Computed values

tetragonal UCr4C4 (I4/m) by r²SCAN -> elastic constant (C11) 361 GPa, elastic constant (C12) 92.3 GPa, elastic constant (C13) 120 GPa, elastic constant (C33) 303 GPa, elastic constant (C44) 131 GPa, elastic constant (C66) 107 GPa
CuMg2V2O8 (P21/c) by r2SCAN and HSE06 -> static dielectric constant 9.1
(100)-oriented tetragonal CoCu3Al4 surface (P4/mmm), top layer CoCu3, then 4 Al and, on the other side, top layer 4 Al, then CoCu3 by r²SCAN -> mean surface energy 1.92 J/m², mean tensile surface stress averaged over directions 2.6 N/m
tetragonal Zr2Fe2In (P4/mbm) by r²SCAN -> density of states within about 0.4 eV of the Fermi level 0.704 states/eV per atom, spin polarisation near the Fermi level -8.90 %, largest spin moment on one atom 2.343 μB
wolframite-type gallium tantalate (P2/c), H_i defect, optimal growth conditions for forming the defect by r2SCAN with HSE06 band edges (remark: further charges may be stable) -> formation energy with Fermi level in mid gap 0.03 eV
triclinic Fe6O5F7 (P1) by r2SCAN+U -> energy above hull 43 meV/atom, density 4.53 g/cm³
(010)-oriented orthorhombic Rb2AgTaS4 surface (Fddd), 10.1 Å thick layer by HSE -> calculated smallest direct gap 2.740 eV
monoclinic Y6BSe3S2 (C2/m) by r²SCAN -> states at the Fermi level 0.35 per eV per atom
monoclinic BiRuSe (P2_1/c), holes by HSE06 with spin–orbit coupling -> highest power factor over relaxation time (300 K) 13 ×10¹⁰ W/(m K² s), highest power factor over relaxation time (600 K) 34 ×10¹⁰ W/(m K² s), highest power factor over relaxation time (900 K) 46 ×10¹⁰ W/(m K² s)
monoclinic La8Mg3 (C2/m) by r²SCAN -> mean Bader charge (La) 0.27 e, mean Bader charge (Mg) -0.72 e
monoclinic Sr2BN2I (P2_1/m) by r2SCAN with spin–orbit coupling -> r2SCAN gap with the coupling 3.03 eV
tetragonal Zr2NiAs4 (P-4m2) by GGA-PBEsol -> density of states within about 0.2 eV of the Fermi level 0.293 states/eV per atom, shear modulus (Hill average) 66.73 GPa, Young's modulus (Hill average) 171.6 GPa, elastic constant C11 212.0 GPa, elastic constant C12 98.36 GPa, elastic constant C13 99.96 GPa
stolzite (lead tungstate) by r²SCAN -> electron effective mass 1.10 electron masses
orthorhombic TiNbAl4 (Amm2) by LDA -> volume 15.3 Å³ per atom
YTa7O19 (P-6c2), neutral O vacancy, site 4h at 1/3 2/3 0.17, O-rich by r²SCAN -> formation energy 4.69 eV
orthorhombic KTl2AuO2 (Pnnm) by r2SCAN+rVV10 -> electron density of states mass 0.68 m_e, effective density of conduction states at 300 K 1.4e+19 per cm³, distance to the next conduction band 0.68 eV, hole mass 1.5 m_e, hole density of states mass 3.4 m_e, effective density of valence states at 300 K 1.6e+20 per cm³